First-principles data

When La2Co3RuSi4 (P-4m2) is calculated with r²SCAN, the plasma energy ħω_p is 3.47 eV, the root mean square (RMS) electron velocity on the Fermi surface is 3.62 ×10⁵ m/s, the resistivity–mean free path product (ρλ) is 16.3 ×10⁻¹⁶ Ω m², the smallest principal plasma frequency is 3.12 eV, the maximum plasma energy ħω_p is 4.07 eV and the resistivity scaling figure of merit ρλ for the best axis is 13.4 ×10⁻¹⁶ Ω m².

We ran r²SCAN on Rh2AuIn (P4/mmm) and found that its plasma energy ħω_p is 4.52 eV, its root mean square (RMS) electron velocity on the Fermi surface is 4.35 ×10⁵ m/s, its resistivity–mean free path product (ρλ) is 12.0 ×10⁻¹⁶ Ω m², its smallest principal plasma frequency is 4.49 eV, its maximum plasma energy ħω_p is 4.54 eV and its resistivity scaling figure of merit ρλ for the best axis is 11.6 ×10⁻¹⁶ Ω m².